Calculated properties

RbAgPbCl6 (space group P312) by r2SCAN+rVV10 => basal-plane hole effective mass 13 mₑ, c-axis hole effective mass 28 mₑ